{"formula": "tetragonal Ge2Ni2Th", "sg": "I4/mmm", "xc": "r²SCAN", "net moment per formula unit [μB]": 0.00}